HfV4O12 [R-3, No. 148] | DFT (r2SCAN) | cell volume V (hexagonal axes) 1652 Å³ | number of formula units Z 6
Ag2ZnGeSe3Te [Cm] | SG4 | cell volume V 407.1 Å³ | number of formula units Z 2 | volume per atom 25.44 Å³
Na6Si3OS8 [P2_1/c, No. 14] | BEEF-vdW | cell volume V (Z = 4) 1630 Å³
LiInCl4 [C2/m, No. 12] | r²SCAN+rVV10 | cell volume V (Z = 2) 275.4 Å³
Ni2Ir4GaAl [P4/mmm, No. 123] | MACE-MPA-0 (machine-learned potential) | cell volume V 106.6 Å³ | number of formula units Z 1
YNi2B2C [I4/mmm, No. 139] | DFT (PBE) | cell volume V (Z = 2) 130.5 Å³
W4Se3STe4 [Cm, No. 8] | HSE06+D3(BJ) | cell volume V (24 atoms) 508.5 Å³
In2PSb [R-3m, No. 166] | PET-OMat-S (machine-learned potential) | cell volume V (hexagonal axes, 12 atoms) 301.6 Å³
PbZn4SSe4 [R3m, No. 160] | HSE12s | cell volume V (hexagonal axes) 750.2 Å³ | number of atoms in the cell 30 | volume per atom 25.01 Å³
In4PSb3 [Pmm2] | DFT (PBEsol) | cell volume V (8 atoms) 254.4 Å³ | volume per atom 31.80 Å³
Pd7Cu [Fm-3m, No. 225] | OFR2 | cell volume V 456.6 Å³ | number of atoms in the cell 32
CaSe [F-43m, No. 216] | DFT (PBEsol) | cell volume V 274.9 Å³ | number of atoms in the cell 8
CdOsF6 [R-3] | DFT (r2SCAN) | cell volume V (hexagonal axes, Z = 3) 338.3 Å³ | volume per atom 14.10 Å³
RuPt [P4/nmm, No. 129] | hybrid DFT (HSE06) | cell volume V (4 atoms) 56.61 Å³
Hf4Fe3Pt [P4/mmm, No. 123] | MACE-MPA-0 (machine-learned potential) | cell volume V 129.6 Å³ | number of formula units Z 1
BiSbTe3 [P2/m, No. 10] | PBE+D3 | cell volume V 345.5 Å³ | number of atoms in the cell 10 | volume per atom 34.55 Å³
MgMn2SeTe2 [Immm, No. 71] | DFT (r2SCAN) (remark: not the ground state) | cell volume V 286.4 Å³ | number of formula units Z 2
GaSb [Fm-3m, No. 225] | DFT (PBEsol) | cell volume V 185.1 Å³ | number of formula units Z 4
AuBe2 [Fd-3m, No. 227] | DFT (r2SCAN) | cell volume V (24 atoms) 262.8 Å³
AlCl3 [C2/m, No. 12] | DFT (PBEsol) | cell volume V (Z = 4) 387.0 Å³
LaRhAuSn2 [P4/nmm, No. 129] | DFT (r2SCAN) | cell volume V (Z = 2) 230.4 Å³ | volume per atom 23.04 Å³
chalcopyrite AgAlTe2 | r²SCAN+rVV10 | cell volume V 484.6 Å³ | number of formula units Z 4
Au2GeSeS2 [Cmc2_1, No. 36] | r²SCAN+rVV10 | cell volume V (24 atoms) 566.2 Å³
RuIrCu6Al8 [Cmmm, No. 65] | revPBE | cell volume V (Z = 2) 437.9 Å³ | volume per atom 13.69 Å³